First-principles data

Within a dielectric-dependent hybrid+SOC, PbTiO3/NaNb0.25Sb0.75O3 on NaNb0.25Sb0.75O3(001) is found to have a valence band offset ΔEv (positive if lower in NaNb0.25Sb0.75O3) of 2.103 eV, a computed Eg(PbTiO3) of 2.259 eV and a computed Eg(NaNb0.25Sb0.75O3) of 4.667 eV.
the Pb0.5Ca0.5SnO3–Ba0.5Ca0.5Hf0.5Ti0.5O3 heterointerface grown on Ba0.5Ca0.5Hf0.5Ti0.5O3(001) was studied in a dielectric-dependent hybrid+SOC, where its valence band offset ΔEv (positive if lower in Ba0.5Ca0.5Hf0.5Ti0.5O3) equals 0.987 eV, its computed Eg(Ca0.5Pb0.5SnO3) equals 3.377 eV and its computed Eg(Ba0.5Ca0.5Hf0.5Ti0.5O3) equals 4.558 eV.
Within a dielectric-dependent hybrid+SOC, β-AlGaO3/β-Al0.75Ga1.25O3 on β-Ga2O3(001) (remark: this method failed a lab check: barrier for holes) is found to have a valence band offset ΔEv (positive if lower in β-Al0.75Ga1.25O3) of -0.069 eV.
BaTiO3/K0.5Na0.5NbO3 on SrTiO3(001) was studied in a dielectric-dependent hybrid+SOC, where its valence band offset ΔEv (positive if lower in K0.5Na0.5NbO3) equals 0.334 eV, its computed Eg(BaTiO3) equals 3.20 eV and its computed Eg(K0.5Na0.5NbO3) equals 3.11 eV.
KTaO3/KTa0.75Nb0.25O3 on SrHfO3(001) was studied in a dielectric-dependent hybrid+SOC, where its valence band offset ΔEv (positive if lower in KTa0.75Nb0.25O3) equals -0.056 eV, its computed Eg(KTaO3) equals 3.568 eV and its computed Eg(KTa0.75Nb0.25O3) equals 3.248 eV.
the CdSe0.6875S0.3125–Ga0.125Al0.875Sb heterointerface grown on Ga0.125Al0.875Sb(110) was studied in HSE06+SOC, where its valence band offset ΔEv (positive if lower in Ga0.125Al0.875Sb) equals -1.281 eV, its computed Eg(CdS0.3125Se0.6875) equals 1.408 eV and its computed Eg(Al0.875Ga0.125Sb) equals 1.471 eV.